Computed values

1. (110)-oriented Al5Ni2Co2Ru surface (P4mm, tetragonal), 8.2-Å-thick slab: HSE12s electronic DOS in a window of about ±0.2 eV centered on the Fermi energy 0.220 states/eV per atom, spin polarization P close to the Fermi level 3.16 %, max. atomic spin moment m_s 1.873 Bohr magnetons
2. WNbCN (Pmn21, orthorhombic): OFR2 electronic DOS in a window of about ±0.2 eV centered on the Fermi energy 0.122 states/eV per atom
3. Hg8Ge (I4/mmm, tetragonal), keeping the Au8Ge lattice: r2SCAN meta-GGA (remark: doubtful) electronic DOS in a window of about ±0.2 eV centered on the Fermi energy 0.254 states/eV per atom
4. MoHf2Si2 (C2/m, monoclinic), keeping the Hf2FeSi2 lattice: r2SCAN meta-GGA electronic DOS in a window of about ±0.2 eV centered on the Fermi energy 0.590 states/eV per atom
5. Sn2ZnNi4Y (R-3m, rhombohedral): DFT-LDA electronic DOS in a window of about ±0.2 eV centered on the Fermi energy 0.585 states/eV per atom
6. Cu2Ge2SSe3 (Cmmm, orthorhombic), keeping the Sn2Ge2SSe3 lattice: DFT (PBEsol) electronic DOS in a window of about ±0.2 eV centered on the Fermi energy 0.780 states/eV per atom
7. CrBaF6 (R-3m, rhombohedral), under biaxial strain of -0.5% in the (0001) plane: r²SCAN+rVV10 (remark: doubtful: the run may have ended in a false, metastable or unconverged electronic or spin state) electronic DOS in a window of about ±0.2 eV centered on the Fermi energy 0.626 states/eV per atom, spin polarization P close to the Fermi level 100 %
8. (11-20)-oriented Cu2Ag surface (P-3m1, trigonal), 6.7-Å-thick slab: DFT-LDA (remark: doubtful: the k-mesh, or the interpolation on it, may be too coarse) electronic DOS in a window of about ±0.2 eV centered on the Fermi energy 0.264 states/eV per atom
9. (100)-oriented RhZrMg surface (Pnma, orthorhombic), 11.1-Å-thick slab: HSE06 hybrid DFT electronic DOS in a window of about ±0.2 eV centered on the Fermi energy 0.469 states/eV per atom
10. tantalum monophosphide (Pnma, orthorhombic): vdW-DF-cx electronic DOS in a window of about ±0.2 eV centered on the Fermi energy 0.333 states/eV per atom
11. CrB4 (Pnnm), (001) surface, 5.7 Å film: BEEF-vdW electronic DOS in a window of about ±0.2 eV centered on the Fermi energy 0.506 states/eV per atom
12. B2 NiTi (Pm-3m), at 16 GPa: MS2 electronic DOS in a window of about ±0.2 eV centered on the Fermi energy 1.156 states/eV per atom, ⟨v_F⟩ 3.879 10⁵ m/s
13. CoPtCu (I4mm): DFT (PBEsol) electronic DOS in a window of about ±0.2 eV centered on the Fermi energy 0.916 states/eV per atom, ⟨v_F⟩ 3.377 10⁵ m/s, spin polarization P close to the Fermi level -61.30 %, VRH shear modulus G 95.95 GPa, Young's modulus (Voigt–Reuss–Hill average) 251.1 GPa, second-order elastic constant C11 384.0 GPa
14. Ni2CuAl3 (Cmmm), at 20 GPa: HISS electronic DOS in a window of about ±0.2 eV centered on the Fermi energy 0.179 states/eV per atom
15. WBa2O4 (I4/mmm, tetragonal): r2SCAN meta-GGA electronic DOS in a window of about ±0.2 eV centered on the Fermi energy 0.350 states/eV per atom, VRH shear modulus G 61.31 GPa, Young's modulus (Voigt–Reuss–Hill average) 159.9 GPa, second-order elastic constant C11 282.0 GPa, second-order elastic constant C12 84.83 GPa, second-order elastic constant C13 77.61 GPa
16. Pd3ZrSr2Sb4 (P-4m2, tetragonal): HISS electronic DOS in a window of about ±0.2 eV centered on the Fermi energy 0.316 states/eV per atom
17. Sn3CdSe4 (P4/mmm, tetragonal), strained +4.5% in shear between [100] and [001]: r2SCAN meta-GGA electronic DOS in a window of about ±0.2 eV centered on the Fermi energy 0.076 states/eV per atom, total energy per atom referenced to zero strain 2.955 meV per atom, shearing stress 0.800 GPa
18. HfTiW2Si4 (Pmmm): r²SCAN+SOC electronic DOS in a window of about ±0.2 eV centered on the Fermi energy 0.492 states/eV per atom
19. Al7Zn2 (P-31m, trigonal): HISS (remark: doubtful) electronic DOS in a window of about ±0.2 eV centered on the Fermi energy 0.296 states/eV per atom
20. FeCo2Sb (I4/mmm): DFT-LDA electronic DOS in a window of about ±0.2 eV centered on the Fermi energy 1.261 states/eV per atom, ⟨v_F⟩ 2.167 10⁵ m/s, spin polarization P close to the Fermi level -45.05 %, max. atomic spin moment m_s 2.461 Bohr magnetons
21. InPt6Pd2 (Imm2, orthorhombic), +2.25% (100) biaxial strain, out-of-plane dimension fixed: DFT (PBEsol) electronic DOS in a window of about ±0.2 eV centered on the Fermi energy 1.093 states/eV per atom, total energy per atom referenced to zero strain 23.01 meV per atom, mean in-plane normal stress in the tension-positive convention 9.974 GPa
22. Hf3Si2 (P4/mbm, tetragonal): DFT (PBEsol) electronic DOS in a window of about ±0.2 eV centered on the Fermi energy 0.708 states/eV per atom
23. GaCuMg2Sr (I4mm, tetragonal): DFT (PBEsol) electronic DOS in a window of about ±0.2 eV centered on the Fermi energy 0.664 states/eV per atom, direction-averaged Drude plasma frequency 5.727 eV, ω_p (basal plane) 5.609 eV, ħω_p,c 5.955 eV, ρ × λ (directional average) 10.51 10⁻¹⁶ Ω m², in-plane ρλ product 10.03 10⁻¹⁶ Ω m²
24. AlCoGe (P4/nmm, tetragonal): WC electronic DOS in a window of about ±0.2 eV centered on the Fermi energy 0.438 states/eV per atom, spin polarization P close to the Fermi level 26.37 %, max. atomic spin moment m_s 0.446 Bohr magnetons